DFT results

At the DFT (r2SCAN) level, Al2Ni3Y (P6/mmm) shows a g(E_F) of 0.46 per eV per atom.
At the DFT (r2SCAN) level, Ni2Mg3La4 (P2/m) shows a g(E_F) of 0.96 per eV per atom.
At the DFT (r2SCAN) level, CuNiCaGe2 (I-4m2) shows a g(E_F) of 0.49 per eV per atom.
At the DFT (r2SCAN) level, Ni2Pd13 (P-1) shows a g(E_F) of 1.05 per eV per atom.
According to DFT (r2SCAN), Ti2Ge (Pnma) has a g(E_F) of 0.49 per eV per atom.
According to DFT (r2SCAN), BaMg5In2 (Immm) has a g(E_F) of 0.36 per eV per atom.
According to DFT (r2SCAN), Ir9FeMn2 (P4/mmm) has a g(E_F) of 0.84 per eV per atom.
According to DFT (r2SCAN), In8Ag4Ca (I4/mmm) has a g(E_F) of 0.30 per eV per atom.
At the DFT (r2SCAN) level, Ni2MnCr (I4/mmm) shows a g(E_F) of 0.71 per eV per atom.
At the DFT (r2SCAN) level, ZnAg3Mg6 (P21/m) shows a g(E_F) of 0.27 per eV per atom.
According to DFT (r2SCAN), Rh7Ta3 (C2/m) has a g(E_F) of 0.66 per eV per atom.
At the DFT (r2SCAN) level, InNi2Sc (P63/mmc) shows a g(E_F) of 0.66 per eV per atom.
At the r2SCAN+U level, FeBiLaCaO6 (Pc) shows a g(E_F) of 0.065 per eV per atom.
According to DFT (r2SCAN), AlIrRhSc (F-43m) has a g(E_F) of 0.090 per eV per atom.
At the DFT (r2SCAN) level, CuAu8Ge2 (C2/m) shows a g(E_F) of 0.31 per eV per atom.
According to DFT (r2SCAN), AuNb2 (I4/mmm) has a g(E_F) of 0.57 per eV per atom.
According to DFT (r2SCAN), Co4HfP2 (P42/mnm) has a g(E_F) of 0.53 per eV per atom.
According to DFT (r2SCAN), PdIr4Ta5 (P4/mmm) has a g(E_F) of 0.69 per eV per atom.
According to DFT (r2SCAN), GaCu2Li4Ge (P-4m2) has a g(E_F) of 0.26 per eV per atom.
According to DFT (r2SCAN), CoAuSnSe3 (Cmcm) has a g(E_F) of 0.28 per eV per atom.
At the DFT (r2SCAN) level, Sn2Ni2Sb (P21/m) shows a g(E_F) of 0.40 per eV per atom.
At the r2SCAN+rVV10 level, ScYSb2 (R-3m) shows a g(E_F) of 0.13 per eV per atom.
At the r2SCAN+U level, Tl2SrV3F12 (C2/m) shows a g(E_F) of 0.21 per eV per atom.
According to DFT (r2SCAN), InPt4Sr2Sb3 (P-4m2) has a g(E_F) of 0.49 per eV per atom.
According to DFT (r2SCAN), AlMo5Nb6 (Immm) has a g(E_F) of 0.57 per eV per atom.
At the DFT (r2SCAN) level, Nb6Ru2Al (C2/m) shows a g(E_F) of 0.55 per eV per atom.
At the DFT (r2SCAN) level, SnSc4SiN (Cmcm) shows a g(E_F) of 0.75 per eV per atom.
According to r2SCAN+rVV10, Sc2Ag5Cl12 (C2/m) has a g(E_F) of 0.086 per eV per atom.
At the DFT (r2SCAN) level, ZnCu2Zr3 (Fd-3m) shows a g(E_F) of 1.02 per eV per atom.
According to DFT (r2SCAN), Hg3Gd (P63/mmc) has a g(E_F) of 0.48 per eV per atom.
According to DFT (r2SCAN), In6Ni3Ce (Pmmn) has a g(E_F) of 0.45 per eV per atom.
At the DFT (r2SCAN) level, CuRhRuSi (F-43m) shows a g(E_F) of 1.01 per eV per atom.